Q: What does DFT-PBEsol give for Ag substituting for Fe in bcc Fe (space group Im-3m) (1 in 32) (remark: doubtful)?
A: The net spin magnetic moment per cell is 66.22 μB.

Task: estimate the DFT-PBEsol result for a neutral Cl vacancy in TlHgInCl₆ (space group P312, trigonal) (simulation box of 27 atoms).
Answer: net spin magnetic moment per cell 0.999 μB and highest spin magnetic moment among all atomic sites 0.361 μB

Task: estimate the optPBE-vdW result for In substituting for Zn in Sc2ZnO4 (space group Fd-3m) (1 in 4) (remark: doubtful).
Answer: net spin magnetic moment per cell 0.170 μB and highest spin magnetic moment among all atomic sites 0.052 μB

Task: estimate the DFT-r2SCAN result for C replacing N (next to 1 In and 5 Sc) in Y₂Sc₃In₂N₇ (space group I4mm, tetragonal) (with 7.14% carbon) (remark: doubtful).
Answer: net spin magnetic moment per cell 0.400 μB and highest spin magnetic moment among all atomic sites 0.086 μB

Task: estimate the DFT-PBEsol result for Ir replacing Sb (site 1 of 2) in weberite calcium pyroantimonate (substitution level 1/8).
Answer: net spin magnetic moment per cell 2 μB

Q: What does r2SCAN+D3(BJ)-ATM give for Ge replacing P (site 1 of 2) in NaP₂SbS₆ (space group P2₁, monoclinic) (substitution level 1/8)?
A: The net spin magnetic moment per cell is 1 μB and the highest spin magnetic moment among all atomic sites is 0.123 μB.

Task: estimate the DFT (LDA) result for Ag substituting for Pt in TiMnPtAl (space group F-43m) (1 in 8) (remark: doubtful).
Answer: net spin magnetic moment per cell 0.317 μB and highest spin magnetic moment among all atomic sites 0.043 μB

Task: estimate the LC-ωPBE result for neutral interstitial H in K₂RuBr₆ (space group C2/m, monoclinic) (simulation box of 36 atoms).
Answer: net spin magnetic moment per cell 7 μB and highest spin magnetic moment among all atomic sites 2.497 μB

Q: What does TASK give for a neutral Rb vacancy in Rb₂NaMnH₆ (space group P3̄m1, trigonal) (simulation box of 60 atoms)?
A: The net spin magnetic moment per cell is 23 μB.

Q: What does DFT-r2SCAN give for Hg replacing Na in sodium hydrogen difluoride (space group Pnnm, orthorhombic) (substitution level 1/8)?
A: The net spin magnetic moment per cell is 1 μB and the highest spin magnetic moment among all atomic sites is 0.492 μB.

Task: estimate the SCAN+rVV10 result for Cr substituting for Cu (site 1 of 2) in Cu3PS4 (space group Pmn21) (16.7% Cr).
Answer: net spin magnetic moment per cell 5 μB and highest spin magnetic moment among all atomic sites 4.125 μB

Task: estimate the DFT-PBEsol result for Bi substituting for Pt in Sn3PtS3Se5 (space group P3m1) (1 in 4) (remark: doubtful).
Answer: net spin magnetic moment per cell 0.000 μB and highest spin magnetic moment among all atomic sites 0.000 μB

Q: What does DFT (LDA) give for Zr replacing Mo (site 2 of 2) in β′-molybdenum(VI) oxide (space group P2₁/c, monoclinic) (substitution level 1/8)?
A: The net spin magnetic moment per cell is 2 μB and the highest spin magnetic moment among all atomic sites is 0.634 μB.

Task: estimate the DFT (LDA) result for Re replacing Si in SiC₂N₄ (space group Pn3̄m, cubic) (substitution level 1/8).
Answer: net spin magnetic moment per cell 0.999 μB and highest spin magnetic moment among all atomic sites 0.504 μB

Q: What does rVV10 give for Se substituting for I in CaMn2I6 (space group P-31m) (1 in 18)?
A: The net spin magnetic moment per cell is 29 μB and the highest spin magnetic moment among all atomic sites is 4.520 μB.

Task: estimate the DFT-r2SCAN result for Nb substituting for W in Pb2CoWO6 (space group C2/m) (1 in 4) (remark: not the ground state).
Answer: net spin magnetic moment per cell 13 μB and highest spin magnetic moment among all atomic sites 2.780 μB